{"compound": "chalcopyrite AlAgSe2", "space_group": "I-42d", "method": "DFT (r2SCAN)", "αa (300 K) [ppm/K]": 12.9, "thermal expansion coefficient along the b axis at 300 K [ppm/K]": 12.9, "c-axis CTE at 300 K [ppm/K]": -6.2}